{"compound": "NaLi3CoTeO6", "space_group": "C2", "method": "HSE06", "calculated Eg^dir [eV]": 3.90, "calculated electronic band gap Eg with SOC included [eV]": 3.86}
{"compound": "Mg2GeSe4", "space_group": "Pnma", "method": "HSE06", "calculated Eg^dir [eV]": 2.54, "experiment": "band gap 2.02 eV (orthorhombic, single crystal)"}
{"compound": "In6IrO12", "space_group": "R-3", "method": "HSE06", "calculated Eg^dir [eV]": 1.91}
{"compound": "NbF5", "space_group": "Pnma", "method": "HSE06", "calculated Eg^dir [eV]": 7.04, "calculated electronic band gap Eg with SOC included [eV]": 7.01}